* trigonal La3Cu2Ag (space group No. 164): DFT-r2SCAN colour CIELAB (L*) 77, colour CIELAB (a*) -5, colour CIELAB (b*) 3, colour CIELAB (C*) 6
* hexagonal NaPt3B (space group No. 191): DFT-r2SCAN colour CIELAB (L*) 82, colour CIELAB (a*) 1, colour CIELAB (b*) 1, colour CIELAB (C*) 1
* tetragonal Sr2NiCu3Sn4 (space group No. 115): DFT-r2SCAN colour CIELAB (L*) 75, colour CIELAB (a*) 10, colour CIELAB (b*) 4, colour CIELAB (C*) 11
* SrAu2ZnGa2 (space group P-3m1): DFT-r2SCAN colour CIELAB (L*) 84, colour CIELAB (a*) -3, colour CIELAB (b*) 6, colour CIELAB (C*) 6
* orthorhombic TaNi6Zn5 (space group No. 65): DFT-r2SCAN colour CIELAB (L*) 82, colour CIELAB (a*) 1, colour CIELAB (b*) 4, colour CIELAB (C*) 4
* orthorhombic BaPd5Al2 (space group No. 71): DFT-r2SCAN colour CIELAB (L*) 79, colour CIELAB (a*) 4, colour CIELAB (b*) -1, colour CIELAB (C*) 4
* tetragonal CaY3Pt4 (space group No. 139): DFT-r2SCAN colour CIELAB (L*) 78, colour CIELAB (a*) 1, colour CIELAB (b*) 17, colour CIELAB (C*) 17
* orthorhombic YNi4Rh (space group No. 65): DFT-r2SCAN colour CIELAB (L*) 83, colour CIELAB (a*) 0.00, colour CIELAB (b*) 2, colour CIELAB (C*) 2
* LiBaPt2Sn2 (space group P-3m1): DFT-r2SCAN colour CIELAB (L*) 80, colour CIELAB (a*) 1, colour CIELAB (b*) 16, colour CIELAB (C*) 16
* IrCuZn4 (space group Cmcm): DFT-r2SCAN colour CIELAB (L*) 78, colour CIELAB (a*) 0.00, colour CIELAB (b*) 7, colour CIELAB (C*) 7
* YRuIr2B (space group P4/mmm): DFT-r2SCAN colour CIELAB (L*) 75, colour CIELAB (a*) -3, colour CIELAB (b*) -4, colour CIELAB (C*) 5
* Ta2Nb4Si5 (space group Ibam): DFT-r2SCAN colour CIELAB (L*) 75, colour CIELAB (a*) 1, colour CIELAB (b*) -1, colour CIELAB (C*) 1